Calculated properties

## TiVB3 (titanium vanadium boride) [Cmcm]
r2SCAN meta-GGA results
conventional cell volume: 176.2 Å³
number of formula units Z: 4

## LiCuS [P63/mmc]
PET-OMat-S (machine-learned potential) results
conventional cell volume: 88.83 Å³
number of atoms in the cell: 6
volume per atom: 14.81 Å³

## Pb4SeSTe2 [I-4]
DFT (PBEsol) results
conventional cell volume (16 atoms): 662.7 Å³

## Sr2Sn4SbAs3 [Cm]
PET-OMAD-S (machine-learned potential) results
conventional cell volume: 563.4 Å³
number of atoms in the cell: 20

## In2O(AsO4) [P-1]
r2SCAN meta-GGA results
conventional cell volume (16 atoms): 212.5 Å³

## tellurium disulfide [P-3m1]
rev-vdW-DF2 results
conventional cell volume (3 atoms): 72.73 Å³

## Ca2NiRhGa intermetallic [Imm2]
r2SCAN meta-GGA results
conventional cell volume: 197.2 Å³
number of atoms in the cell: 10

## Zn5S4Se [Cm]
HSE06 hybrid DFT results
conventional cell volume: 411.3 Å³
number of formula units Z: 2

## lithium tetrafluoroaluminate [Cmmm]
SevenNet-0+D3(BJ) (machine-learned potential) results
conventional cell volume (Z = 2): 120.3 Å³
volume per atom: 10.03 Å³

## YSbS [P4/nmm]
DFT (PBEsol) results
conventional cell volume (Z = 2): 138.2 Å³

## LaMn3V4O12 (lanthanum manganese vanadium oxide) [Im-3]
r2SCAN meta-GGA results
conventional cell volume (Z = 2): 414.0 Å³
volume per atom: 10.35 Å³

## rock-salt TiC [Fm-3m]
PET-OMat-S (machine-learned potential) results
conventional cell volume: 81.60 Å³
number of atoms in the cell: 8
volume per atom: 10.20 Å³

## Rb2Hg3Se4 [Ibam]
DFT (PBE) results
conventional cell volume: 1181 Å³
number of atoms in the cell: 36
volume per atom: 32.81 Å³

## HfMo2 [Fd-3m]
revPBE+D3 results
conventional cell volume (Z = 8): 417.6 Å³

## YAgF4 (yttrium silver fluoride) [P4/mmm]
DFT-LDA results
conventional cell volume (Z = 1): 79.54 Å³

## MgTe8 (magnesium telluride) [C2]
r²SCAN+rVV10 results
conventional cell volume (Z = 2): 593.1 Å³